HoMoC2 (Pnma, orthorhombic) was studied in DFT-r2SCAN, where its volume of the unit cell equals 205.1 Å³ and its number of atoms in the cell equals 16. LaIr3Rh2 (P6/mmm) was studied in MS-PBEl, where its volume of the unit cell (6 atoms) equals 103.8 Å³ and its volume per atom equals 17.31 Å³. Within DFT-PBEsol, LaMn3Rh3P4 (P-6m2) is found to have a volume of the unit cell of 146.1 Å³ and a number of atoms in the cell of 11. CaMgIn (Pnma, orthorhombic) was studied in DFT-r2SCAN, where its volume of the unit cell equals 330.3 Å³ and its number of formula units Z equals 4. Within RPBE, chalcopyrite CdGeP2 (I-42d, tetragonal) is found to have a volume of the unit cell (Z = 4) of 380.8 Å³. Hf3Sn2N2 (P-3m1, trigonal) was studied in DFT-r2SCAN, where its volume of the unit cell (Z = 1) equals 122.6 Å³. MnGaNbO5 (C2/c, monoclinic) was studied in PBE+U, where its volume of the unit cell (32 atoms) equals 410.2 Å³. NbB2 (Cmmm, orthorhombic) was studied in PET-MAD-S 1.6 (machine-learned potential), where its volume of the unit cell equals 55.94 Å³ and its number of formula units Z equals 2.